We ran HSE03 on BePbN₂ (space group I-42d) and found that its unit cell volume (Z = 4) is 187.8 Å³.

When MgPd₂Zn (space group P4/mmm) is calculated with OFR2, the unit cell volume is 58.27 Å³, the number of atoms in the cell is 4 and the volume per atom is 14.57 Å³.

When Ba5BiSbO2 (space group Cm) is calculated with SevenNet-0+D3(BJ) (machine-learned potential), the unit cell volume (Z = 2) is 608.5 Å³.

When MgY₂Te₄ (space group R-3m) is calculated with r2SCAN+D3(BJ), the unit cell volume (hexagonal axes) is 671.9 Å³, the number of atoms in the cell is 21 and the volume per atom is 32.00 Å³.

When Ga (space group Cmcm) is calculated with r2SCAN meta-GGA, the unit cell volume is 72.52 Å³ and the number of atoms in the cell is 4.

We ran PET-OMat-S (machine-learned potential) on MgC2 (space group C2/m) and found that its unit cell volume (Z = 4) is 147.0 Å³.

We ran r2SCAN+rVV10 on Rb(NH₃)₂Cl (space group Ibam) and found that its unit cell volume is 473.2 Å³, its number of formula units Z is 4 and its volume per atom is 11.83 Å³.

When AlN (space group F-43m) is calculated with DFT (PBEsol), the unit cell volume (Z = 4) is 83.89 Å³ and the volume per atom is 10.49 Å³.